Compound	Symmetry	System	Method	Calculated density [g cm⁻³]	Cohesive energy of the solid [eV per atom]	N(EF) [per eV per atom]	measured
rock-salt InAs	Fm-3m	no spin	r2SCAN+rVV10	6.96	3.02	0.57	InAs (F-43m): density 5.5 g/cm³ (solid at its melting point), cohesive energy 3.1 eV per atom (298 K)